DFT results

Task: estimate the r2SCAN+rVV10 result for monoclinic GeSc2Te4 in No. 12.
Answer: least Grüneisen parameter of a zone-centre line above 50 cm⁻¹ 0.02, highest zone-centre line's Grüneisen parameter 0.74, highest Raman-active line's slope with pressure 5.00 cm⁻¹ per GPa, highest zone-centre line's slope with pressure 4.25 cm⁻¹ per GPa, highest vibration at Γ, without the longitudinal shift 246 cm⁻¹ and bulk modulus under hydrostatic pressure 43 GPa